DFT results

At the r2SCAN meta-GGA level, Bi₂Ti₆As (P6̄2m, hexagonal) shows a main component Vzz of the EFG tensor at Bi of 11.1 ×10²¹ V/m², a ηQ(Bi) of 0.00, a magnitude of the Bi quadrupole coupling constant of 114 MHz, a position of the highest-frequency peak in the bismuth NQR spectrum of 18.9 MHz, a main component Vzz of the EFG tensor at As of -4.41 ×10²¹ V/m² and a ηQ(As) of 0.00.
According to r2SCAN meta-GGA, Al₃ZnLa₁₂ (P4/mmm, tetragonal) has a (ρλ)_max (worst transport axis) of 17.4 ×10⁻¹⁶ Ω m².
According to r2SCAN meta-GGA, ZnPdY (Cmcm, orthorhombic) has a (ρλ)_max (worst transport axis) of 17.3 ×10⁻¹⁶ Ω m².
At the PET-MAD-S 1.6 (machine-learned potential) level, Sn₂PdBa (Cmcm, orthorhombic) shows a frequency of the lowest Γ-point optical mode (negative values denote imaginary frequencies) of 37.30 cm⁻¹.
According to r2SCAN+rVV10, PdFr₂I₂Cl₄ (I4/mmm, tetragonal) has a shortest Pd–Cl distance of 2.32 Å, an I–I nearest-neighbor distance of 2.83 Å and a shortest Fr–Cl distance of 3.69 Å.
According to r2SCAN meta-GGA, the (0001) surface of CaNi2Si (P63/mmc) (no spin) has a γ_surf of 1.20 J m-2.
At the r2SCAN with HSE06 band edges level, the hydrogen interstitial (Hᵢ) in AgNa₄F₅ (Immm, orthorhombic) shows an E(1+/1-) - E_VBM of 2.27 eV and an E_CBM - E(1+/1-) of 1.41 eV.
At the r2SCAN+rVV10 level, Ca5GeBr12 (C2/m) shows an electron effective mass along b of 1.7 m_0, an a-axis electron effective mass of 1.7 m_0 and an effective mass of electrons along the ab-plane normal of 13 m_0.
At the r2SCAN meta-GGA level, URb₂O₄ (I4/mmm, tetragonal) (for T = 300 K) shows an a-axis lattice thermal conductivity of 4.3 W/(m·K), a phonon thermal conductivity along b of 4.3 W/(m·K) and a κL along c of 1.6 W/(m·K).
According to HSE06 hybrid DFT, Cs₂SiP₂ (Ibam, orthorhombic) has a calculated bandgap of 2.01 eV.
According to a dielectric-dependent hybrid+SOC, KNbO3/Ba0.5Pb0.5Zr0.75Ti0.25O3 on KNbO3(001) (remark: this method failed a lab check: barrier for electrons) has a conduction-band offset (Ba₀.₅Pb₀.₅Zr₀.₇₅Ti₀.₂₅O₃ minus KNbO₃) of 1.303 eV.
According to r2SCAN meta-GGA, Ag2TeO4 (C2/m) has an elastic shear modulus of 29.8 GPa, a modulus of elasticity of 81.7 GPa, a Poisson's ratio of 0.37, a mass density of 7.16 g cm⁻³, a bulk modulus −V(∂P/∂V) of 99.6 GPa and a universal anisotropy index A^U of 4.9.
At the r2SCAN+U level, SnFeSbO₆ (P4₂nm, tetragonal) shows a vibrational free energy at 50 K of 73 meV per atom, a vibrational free energy at 100 K of 72 meV per atom, a vibrational free energy at 200 K of 65 meV per atom, a vibrational free energy at 298 K of 51 meV per atom, a vibrational free energy at 600 K of -26 meV per atom and a vibrational free energy at 1000 K of -184 meV per atom.
At the r2SCAN with HSE06 band edges level, the hydrogen interstitial (Hᵢ) in ordered Ga₁.₇₅Al₀.₂₅O₃ (P1̄, triclinic) shows an E(1+/1-) - E_VBM of 4.21 eV and an E_CBM - E(1+/1-) of 0.17 eV.
According to HSE06 hybrid DFT, rock salt CdS (under biaxial strain of +0.5% in the (110) plane) has a frequency of the lowest Γ-point optical mode (negative values denote imaginary frequencies) of 115.8 cm⁻¹.
At the r2SCAN+U level, buetschliite-type K₂MnSe₂O₆ shows a magnitude of the O quadrupole coupling constant of 8.29 MHz and a position of the highest-frequency peak in the oxygen NQR spectrum of 2.48 MHz.
According to r2SCAN meta-GGA, Ca3MgPd3 (Cmcm) has a hyperbolic spectral bandwidth Δ(ħω) of 0.00 eV and an avg. Im ε_inter for λ from 800 to 2500 nm of 36.
At the r2SCAN+rVV10 level, NaF (100) on BeO (112̄0) shows a separation work of 1.05 J m-2, a shortest interfacial contact distance of 1.81 Å and an interfacial dipole of -3.17 eV.
According to HSE06 hybrid DFT, a substitutional barium impurity at the potassium site (Ba_K) in UK₂O₄ (I4/mmm, tetragonal) has an E(1+/0) - E_VBM of 3.24 eV and an E_CBM - E(1+/0) of 0.68 eV.
According to r2SCAN+rVV10, PtSbS4 (C2/m) has a (ρλ)_max (worst transport axis) of 54.9 ×10⁻¹⁶ Ω m².
According to r2SCAN+SOC, PdC4N2H6Br2 (P21/c) has a spin splitting of the valence band of 0.00 meV, a valence-band spin-splitting coefficient α of 0.00 eV Å, a spin splitting of the conduction band of 0.00 meV and a CB spin-splitting coefficient α of 0.00 eV Å.
According to r2SCAN+rVV10, C₁₄H₁₂O₈S (P1̄, triclinic) has an energy separation between the two highest valence bands of 0.23 eV.
According to r2SCAN meta-GGA, ZnRhHf₄ (P4/mmm, tetragonal) has a formation energy of -0.43 eV/atom.
According to r2SCAN+SOC, holes in BaAu2(SO4)4 (C2/m) (remark: The holes are so heavy that they may hop rather than move in bands, which the calculation assumes) has a S (600 K, doping 1e+18 cm⁻³) of 793 uV/K, a S (600 K, doping 1e+19 cm⁻³) of 594 uV/K, a S (600 K, doping 1e+20 cm⁻³) of 395 uV/K and a S (600 K, doping 1e+21 cm⁻³) of 190 uV/K.